We ran r²SCAN+U on CuScF6 (Cm, monoclinic) and found that its magnetic moment is 0.00 μB per formula unit.

We ran DFT (r2SCAN) on stannous sulfate (SnSO4) (Pnma, orthorhombic) and found that its magnetic moment is 0.00 μB per formula unit.